crystal	symmetry	functional	net magnetic moment per f.u. [Bohr magnetons]
Zn7InCrSn3ON11	Pmn21, No. 31	DFT-r2SCAN	0.00